Sc5Co2Sb in I4/mcm, Sb-121 Mossbauer data
functional: r2SCAN
isomer shift against InSb (Sb): 1.67 mm/s
quadrupole coupling (Sb): -3.48 mm/s
field gradient Vzz (Sb): 7.93 ×10²¹ V/m²
field gradient's asymmetry (Sb): 0.00